Sr2Pd3SnGe4 (P-4m2, tetragonal) by r²SCAN => Pd 4d orbital occupancy per atom 9.3, centre of gravity of the occupied Pd 4d states with respect to the Fermi energy -3.40 eV, Sn 5s orbital occupancy per atom 1.3, centre of gravity of the occupied Sn 5s states with respect to the Fermi energy -7.95 eV, Sn 5p orbital occupancy per atom 2.6, centre of gravity of the occupied Sn 5p states with respect to the Fermi energy -4.03 eV
orthorhombic perovskite SrTcO3 (Pnma, orthorhombic) by r²SCAN => Tc 4d orbital occupancy per atom 4.8, normalized first moment of the occupied Tc 4d projected density of states about the VBM -3.84 eV, O 2p orbital occupancy per atom 5.1, normalized first moment of the occupied O 2p projected density of states about the VBM -4.18 eV
CaPdZn2Si (Imm2) by r²SCAN => Pd 4d orbital occupancy per atom 9.5, centre of gravity of the occupied Pd 4d states with respect to the Fermi energy -3.46 eV, Zn 3d orbital occupancy per atom 10, centre of gravity of the occupied Zn 3d states with respect to the Fermi energy -7.52 eV, Si 3p orbital occupancy per atom 3.8, centre of gravity of the occupied Si 3p states with respect to the Fermi energy -2.95 eV
KMn4(PO4)3 (Pnma, orthorhombic) by r2SCAN+U => O 2p orbital occupancy per atom 5.1, normalized first moment of the occupied O 2p projected density of states about the VBM -4.31 eV
B2 ScAu by r²SCAN => Sc 3d orbital occupancy per atom 1.9, centre of gravity of the occupied Sc 3d states with respect to the Fermi energy -2.46 eV, Au 5d orbital occupancy per atom 9.6, centre of gravity of the occupied Au 5d states with respect to the Fermi energy -5.22 eV
C9H7N3 (P-1, triclinic) by r2SCAN+rVV10 => C 2p orbital occupancy per atom 2.7, normalized first moment of the occupied C 2p projected density of states about the VBM -5.15 eV, H 1s orbital occupancy per atom 0.6, normalized first moment of the occupied H 1s projected density of states about the VBM -5.90 eV, N 2p orbital occupancy per atom 3.3, normalized first moment of the occupied N 2p projected density of states about the VBM -4.13 eV
ZrTaRu2 (P4/mmm, tetragonal) by r²SCAN => Zr 4d orbital occupancy per atom 2.9, centre of gravity of the occupied Zr 4d states with respect to the Fermi energy -3.53 eV, Ta 5d orbital occupancy per atom 3.7, centre of gravity of the occupied Ta 5d states with respect to the Fermi energy -3.50 eV, Ru 4d orbital occupancy per atom 7.3, centre of gravity of the occupied Ru 4d states with respect to the Fermi energy -3.43 eV
Rh3PtB (C2/m, monoclinic) by r²SCAN => Rh 4d orbital occupancy per atom 8.2, centre of gravity of the occupied Rh 4d states with respect to the Fermi energy -2.94 eV, Pt 5d orbital occupancy per atom 8.9, centre of gravity of the occupied Pt 5d states with respect to the Fermi energy -3.45 eV, B 2p orbital occupancy per atom 2.3, centre of gravity of the occupied B 2p states with respect to the Fermi energy -5.10 eV
Zr4ZnSi (P4/mcc, tetragonal) by r²SCAN => Zr 4d orbital occupancy per atom 3.2, centre of gravity of the occupied Zr 4d states with respect to the Fermi energy -1.25 eV, Zn 3d orbital occupancy per atom 9.9, centre of gravity of the occupied Zn 3d states with respect to the Fermi energy -7.11 eV, Si 3p orbital occupancy per atom 3.0, centre of gravity of the occupied Si 3p states with respect to the Fermi energy -2.84 eV
Rb2K3PuO6 (C2/m, monoclinic) by r2SCAN+U => Rb 4p orbital occupancy per atom 5.9, normalized first moment of the occupied Rb 4p projected density of states about the VBM -9.43 eV, K 3p orbital occupancy per atom 6.0, normalized first moment of the occupied K 3p projected density of states about the VBM -12.49 eV, Pu 6d orbital occupancy per atom 1.7, normalized first moment of the occupied Pu 6d projected density of states about the VBM -2.43 eV
Hf6InSn (P4/mmm, tetragonal) by r²SCAN => Sn 5s orbital occupancy per atom 1.2, centre of gravity of the occupied Sn 5s states with respect to the Fermi energy -8.54 eV, Sn 5p orbital occupancy per atom 3.0, centre of gravity of the occupied Sn 5p states with respect to the Fermi energy -3.41 eV
KMgBi (P4/nmm, tetragonal) by r2SCAN+rVV10 => K 3p orbital occupancy per atom 6.0, normalized first moment of the occupied K 3p projected density of states about the VBM -14.78 eV, Bi 6s orbital occupancy per atom 1.8, normalized first moment of the occupied Bi 6s projected density of states about the VBM -10.12 eV, Bi 6p orbital occupancy per atom 4.8, normalized first moment of the occupied Bi 6p projected density of states about the VBM -1.53 eV